Simulation summary

formula; space group; method; isochoric heat capacity (50 K) [J/(mol K)]; isochoric heat capacity (100 K) [J/(mol K)]; isochoric heat capacity (200 K) [J/(mol K)]; isochoric heat capacity (298 K) [J/(mol K)]; isochoric heat capacity (600 K) [J/(mol K)]; isochoric heat capacity (1000 K) [J/(mol K)]
tetragonal Cu2MnGaSe4; I-42m; r2SCAN; 68.8; 133.6; 178.4; 189.6; 196.8; 198.4